DFT results

At the r2SCAN meta-GGA level, Y4Cu2AgAl [R-3m] shows a reflectance (450 nm) of 40 %, a reflectance (550 nm) of 45 %, a reflectance (633 nm) of 47 % and a reflectance (650 nm) of 48 %. At the r2SCAN meta-GGA level, Ti₅Mn₄Ru [P4/mmm] shows a reflectance (450 nm) of 48 %, a reflectance (550 nm) of 48 %, a reflectance (633 nm) of 48 % and a reflectance (650 nm) of 48 %. According to r2SCAN meta-GGA, CaCoBN [P4/nmm] has a reflectance (450 nm) of 36 %, a reflectance (550 nm) of 39 %, a reflectance (633 nm) of 36 % and a reflectance (650 nm) of 36 %. According to r2SCAN meta-GGA, Rh₅CuAl₆ [Immm] has a reflectance (450 nm) of 38 %, a reflectance (550 nm) of 48 %, a reflectance (633 nm) of 57 % and a reflectance (650 nm) of 59 %. According to r2SCAN meta-GGA, V6PdAl [Pm-3] has a reflectance (450 nm) of 60 %, a reflectance (550 nm) of 63 %, a reflectance (633 nm) of 65 % and a reflectance (650 nm) of 65 %. At the r2SCAN meta-GGA level, Nb₃Pt₂N [P4₁32] shows a reflectance (450 nm) of 55 %, a reflectance (550 nm) of 58 %, a reflectance (633 nm) of 57 % and a reflectance (650 nm) of 57 %. According to r2SCAN meta-GGA, Sc₄Pt₂Zn₅ [P2/m] has a reflectance (450 nm) of 47 %, a reflectance (550 nm) of 52 %, a reflectance (633 nm) of 64 % and a reflectance (650 nm) of 65 %. At the r2SCAN meta-GGA level, Y₂Pt₈P [Amm2] shows a reflectance (450 nm) of 56 %, a reflectance (550 nm) of 60 %, a reflectance (633 nm) of 62 % and a reflectance (650 nm) of 62 %. According to r2SCAN meta-GGA, TiNiRhSn [I-4m2] has a reflectance (450 nm) of 51 %, a reflectance (550 nm) of 50 %, a reflectance (633 nm) of 50 % and a reflectance (650 nm) of 50 %. At the r2SCAN meta-GGA level, YAuIn [P-62m] shows a reflectance (450 nm) of 49 %, a reflectance (550 nm) of 56 %, a reflectance (633 nm) of 55 % and a reflectance (650 nm) of 55 %. At the r2SCAN meta-GGA level, CoPt [I41/amd] shows a reflectance (450 nm) of 62 %, a reflectance (550 nm) of 66 %, a reflectance (633 nm) of 67 % and a reflectance (650 nm) of 66 %. According to r2SCAN meta-GGA, Y₆Ru₅Pd [Immm] has a reflectance (450 nm) of 38 %, a reflectance (550 nm) of 44 %, a reflectance (633 nm) of 51 % and a reflectance (650 nm) of 53 %. At the r2SCAN meta-GGA level, WNi4 [I4/m] shows a reflectance (450 nm) of 65 %, a reflectance (550 nm) of 63 %, a reflectance (633 nm) of 59 % and a reflectance (650 nm) of 59 %. According to r2SCAN meta-GGA, TaCuSi [Imma] has a reflectance (450 nm) of 50 %, a reflectance (550 nm) of 52 %, a reflectance (633 nm) of 52 % and a reflectance (650 nm) of 53 %. At the r2SCAN meta-GGA level, Ba₂Pd₆AuB [R-3m] shows a reflectance (450 nm) of 52 %, a reflectance (550 nm) of 53 %, a reflectance (633 nm) of 54 % and a reflectance (650 nm) of 54 %. According to r2SCAN meta-GGA, Mo₂PdPt₃ [Pmm2] has a reflectance (450 nm) of 66 %, a reflectance (550 nm) of 62 %, a reflectance (633 nm) of 60 % and a reflectance (650 nm) of 60 %. According to r2SCAN+rVV10, Ba₂Pd₄InBi₃ [P-4m2] has a reflectance (450 nm) of 33 %, a reflectance (550 nm) of 47 %, a reflectance (633 nm) of 61 % and a reflectance (650 nm) of 61 %. According to r2SCAN meta-GGA, Hf3Ti2Al4 [C2/m] has a reflectance (450 nm) of 52 %, a reflectance (550 nm) of 50 %, a reflectance (633 nm) of 52 % and a reflectance (650 nm) of 52 %. At the r2SCAN meta-GGA level, Hf₃Zn₁₁ [Immm] shows a reflectance (450 nm) of 44 %, a reflectance (550 nm) of 52 %, a reflectance (633 nm) of 52 % and a reflectance (650 nm) of 52 %. At the r2SCAN meta-GGA level, YAgAu₂ [Pmmn] shows a reflectance (450 nm) of 54 %, a reflectance (550 nm) of 64 %, a reflectance (633 nm) of 69 % and a reflectance (650 nm) of 70 %. At the r2SCAN meta-GGA level, Hf2Pd4Cu3 [C2/m] shows a reflectance (450 nm) of 52 %, a reflectance (550 nm) of 49 %, a reflectance (633 nm) of 52 % and a reflectance (650 nm) of 52 %. According to r2SCAN meta-GGA, Ca₂IrPt₃Al₄ [P-4m2] has a reflectance (450 nm) of 59 %, a reflectance (550 nm) of 60 %, a reflectance (633 nm) of 63 % and a reflectance (650 nm) of 63 %. At the r2SCAN meta-GGA level, ScPt9Sn2 [P4/mmm] shows a reflectance (450 nm) of 61 %, a reflectance (550 nm) of 63 %, a reflectance (633 nm) of 58 % and a reflectance (650 nm) of 56 %. According to r2SCAN+rVV10, Ag2AuAsSe4 [I-4] has a reflectance (450 nm) of 38 %, a reflectance (550 nm) of 33 %, a reflectance (633 nm) of 27 % and a reflectance (650 nm) of 27 %. According to r2SCAN meta-GGA, Ta₃Cr₈Ga [P3m1] has a reflectance (450 nm) of 62 %, a reflectance (550 nm) of 61 %, a reflectance (633 nm) of 59 % and a reflectance (650 nm) of 59 %. According to r2SCAN meta-GGA, Zr2PdZn [P4/mmm] has a reflectance (450 nm) of 43 %, a reflectance (550 nm) of 52 %, a reflectance (633 nm) of 56 % and a reflectance (650 nm) of 56 %. At the r2SCAN meta-GGA level, VPt5Ge [P4/mmm] shows a reflectance (450 nm) of 63 %, a reflectance (550 nm) of 63 %, a reflectance (633 nm) of 59 % and a reflectance (650 nm) of 59 %. According to r2SCAN meta-GGA, Ba₂Mg₁₂Zn₅ [R-3m] has a reflectance (450 nm) of 75 %, a reflectance (550 nm) of 75 %, a reflectance (633 nm) of 76 % and a reflectance (650 nm) of 76 %. At the r2SCAN meta-GGA level, Rh2MnSb [I4/mmm] shows a reflectance (450 nm) of 46 %, a reflectance (550 nm) of 48 %, a reflectance (633 nm) of 49 % and a reflectance (650 nm) of 49 %. At the r2SCAN meta-GGA level, Ca6AuIn5 [Cmmm] shows a reflectance (450 nm) of 54 %, a reflectance (550 nm) of 59 %, a reflectance (633 nm) of 63 % and a reflectance (650 nm) of 64 %. At the r2SCAN meta-GGA level, SrCa₂YPd [P4/mmm] shows a reflectance (450 nm) of 58 %, a reflectance (550 nm) of 65 %, a reflectance (633 nm) of 65 % and a reflectance (650 nm) of 63 %. At the r2SCAN meta-GGA level, MnRuPtZn [F-43m] shows a reflectance (450 nm) of 53 %, a reflectance (550 nm) of 53 %, a reflectance (633 nm) of 59 % and a reflectance (650 nm) of 58 %.